Q: What does r2SCAN give for Ca2 Ni2 Zn1 (space group C2/c, No. 15)?
A: The permittivity at 633 nm (ε1) is -6.6 and the permittivity at 633 nm (ε2) is 19.

Task: estimate the r2SCAN+rVV10 result for Ba1 S1 Se2 Ti1 (space group P4/mmm, No. 123).
Answer: permittivity at 633 nm (ε1) -0.02 and permittivity at 633 nm (ε2) 24

Task: estimate the r2SCAN result for Bi1 Mg3 Rh3 (space group R-3m, No. 166).
Answer: permittivity at 633 nm (ε1) -4.0 and permittivity at 633 nm (ε2) 21

Q: What does r2SCAN give for Ge3 La3 Si1 (space group Imm2, No. 44)?
A: The permittivity at 633 nm (ε1) is 2.9 and the permittivity at 633 nm (ε2) is 14.

Q: What does r2SCAN give for Cu1 Nb1 Pt1 Rh1 (space group I-4m2, No. 119)?
A: The permittivity at 633 nm (ε1) is 10 and the permittivity at 633 nm (ε2) is 28.

Task: estimate the r2SCAN result for In3 Ru1 Sc3 Si2 (space group P-62m, No. 189).
Answer: permittivity at 633 nm (ε1) 12 and permittivity at 633 nm (ε2) 17

Q: What does r2SCAN give for Pd1 S1 Sc2 (space group Cmcm, No. 63)?
A: The permittivity at 633 nm (ε1) is -1.6 and the permittivity at 633 nm (ε2) is 12.

Task: estimate the r2SCAN result for Rh9 Ti2 Zn1 (space group P4/mmm, No. 123).
Answer: permittivity at 633 nm (ε1) -13 and permittivity at 633 nm (ε2) 37

Q: What does r2SCAN give for magnesium (Mg) (space group R-3m, No. 166)?
A: The permittivity at 633 nm (ε1) is -32 and the permittivity at 633 nm (ε2) is 7.5.

Task: estimate the r2SCAN result for Ca2NiPd3As4 (space group P-4m2).
Answer: permittivity at 633 nm (ε1) -7.1 and permittivity at 633 nm (ε2) 8.5

Task: estimate the r2SCAN result for Cu3 Mg1 (space group P63/mmc, No. 194).
Answer: permittivity at 633 nm (ε1) -18 and permittivity at 633 nm (ε2) 6.8

Q: What does r2SCAN give for Au3 Nb1 Pd4 (space group I4/mmm, No. 139)?
A: The permittivity at 633 nm (ε1) is -2.9 and the permittivity at 633 nm (ε2) is 46.

Task: estimate the r2SCAN result for Ga3 La1 Zr1 (space group Cmcm, No. 63).
Answer: permittivity at 633 nm (ε1) 4.1 and permittivity at 633 nm (ε2) 18

Q: What does r2SCAN give for Al9 Ba1 Mn2 (space group P6/mmm, No. 191)?
A: The permittivity at 633 nm (ε1) is 3.9 and the permittivity at 633 nm (ε2) is 28.

Task: estimate the r2SCAN result for TiCoRuZn (space group P4mm).
Answer: permittivity at 633 nm (ε1) 7.8 and permittivity at 633 nm (ε2) 24

Q: What does r2SCAN give for Pd3 Y1 Zn2 (space group P6/mmm, No. 191)?
A: The permittivity at 633 nm (ε1) is -4.6 and the permittivity at 633 nm (ε2) is 17.

Q: What does r2SCAN give for Nb1 W4 (space group C2/m, No. 12)?
A: The permittivity at 633 nm (ε1) is -2.4 and the permittivity at 633 nm (ε2) is 24.

Task: estimate the r2SCAN result for Bi4 Pd2 Rh1 (space group C2/m, No. 12).
Answer: permittivity at 633 nm (ε1) -12 and permittivity at 633 nm (ε2) 20

Q: What does r2SCAN give for Ba1 Ni2 P2 (space group Fddd, No. 70)?
A: The permittivity at 633 nm (ε1) is -4.0 and the permittivity at 633 nm (ε2) is 5.6.

Task: estimate the r2SCAN result for Au3 Rb2 (space group Immm, No. 71).
Answer: permittivity at 633 nm (ε1) 0.94 and permittivity at 633 nm (ε2) 8.5

Task: estimate the r2SCAN result for Ag1 In1 Mg1 (space group I4mm, No. 107).
Answer: permittivity at 633 nm (ε1) -9.4 and permittivity at 633 nm (ε2) 31

Q: What does r2SCAN give for Pt9CuGa2 (space group P4/mmm)?
A: The permittivity at 633 nm (ε1) is 0.61 and the permittivity at 633 nm (ε2) is 36.

Q: What does r2SCAN give for In2 Si2 Y5 (space group Cmce, No. 64)?
A: The permittivity at 633 nm (ε1) is 0.08 and the permittivity at 633 nm (ε2) is 15.

Q: What does r2SCAN give for Al1 Pd3 Zn2 (space group Cmmm, No. 65)?
A: The permittivity at 633 nm (ε1) is -8.6 and the permittivity at 633 nm (ε2) is 4.6.